Al(100) [Fm-3m] deposited on SrMg2N2(10-11) [P-3m1] | r2SCAN+rVV10 (remark: this method failed a lab check: work of separation) | work of separation W_sep 1.10 J m-2
Ba3LaY3O9 (space group R3) | DFT-r2SCAN | highest zone-center phonon frequency of the computed cell 643.6 1/cm
La on c-BN(001) | DFT-r2SCAN | energy per unit interface area -0.08 J m-2
TaNi4Ga (space group C2/m) | MACE-MPA-0 (machine-learned potential) (remark: without LO-TO splitting) | ω_max(Γ) 225 1/cm